BaAgTe<sub>2</sub> in No. 129
functional: r2SCAN+rVV10
Fermi-level DOS projected onto Ag 4d orbitals (per eV per Ag atom): 0.001
Fermi-level DOS projected onto Ba 5d orbitals (per eV per Ba atom): 0.065
Fermi-level DOS projected onto Te 5s orbitals (per eV per Te atom): 0.008
Fermi-level DOS projected onto Te 5p orbitals (per eV per Te atom): 0.19